| formula | symmetry | theory | result |
|---|---|---|---|
| NiMgP2O7 | P21/c | r²SCAN+U | cell volume 476.1 Å³; number of atoms in the cell 44; volume per atom 10.82 Å³ |
| CdHg5Se6 | Pm | DFT (PBE) | cell volume V (12 atoms) 366.4 Å³; volume per atom 30.53 Å³ |
| HgBiO2Br | P21/m | r²SCAN+D4 | unit cell volume (Z = 2) 207.8 Å³ |
| anatase HfO2 | - | DFT (PBE) | conventional cell volume (Z = 4) 166.6 Å³ |
| Hf2MoCo intermetallic | Fm-3m | r2SCAN meta-GGA | conventional cell volume 269.6 Å³; number of atoms in the cell 16 |
| CsRbLi3Br5 (cesium rubidium lithium bromide) | Cm | DFT (PBEsol) | cell volume V (20 atoms) 582.8 Å³ |
| LiFe3Ni3SiP3 | P-6m2 | r2SCAN meta-GGA | cell volume V (11 atoms) 131.4 Å³; volume per atom 11.95 Å³ |
| SrLa2SnO6 (strontium lanthanum tin oxide) | R-3 | r²SCAN+rVV10 | unit cell volume (hexagonal axes) 462.4 Å³; number of formula units Z 3 |
| RbNbCl3 (rubidium niobium chloride) | P63/mmc | r²SCAN+rVV10 | volume of the conventional unit cell (Z = 2) 257.2 Å³; volume per atom 25.72 Å³ |
| Zn4CdSTe4 | Cm | Stillinger-Weber (force field) | unit cell volume 548.4 Å³; number of atoms in the cell 20 |
| MoTa2W3 intermetallic | P2/m | MACE-MPA-0 (machine-learned potential) | cell volume V 99.98 Å³; number of formula units Z 1 |
| marcasite-type RuP2 | Pnnm | r²SCAN-L | conventional cell volume (Z = 2) 88.62 Å³ |
| Mg2DyIn3 intermetallic | Cmmm | MACE-MPA-0 (machine-learned potential) | volume of the unit cell 288.9 Å³; number of atoms in the cell 12 |
| AlGa3AsP2Sb | Cm | DFT (PBEsol) | unit cell volume 369.5 Å³; number of atoms in the cell 16 |
| Ni2Cu2In3 intermetallic | Fmm2 | PET-OMat-S (machine-learned potential) | volume of the conventional unit cell (Z = 4) 434.2 Å³; volume per atom 15.51 Å³ |
| Al3PSb2 | P3m1 | DFT-LDA | unit cell volume 152.5 Å³; number of atoms in the cell 6 |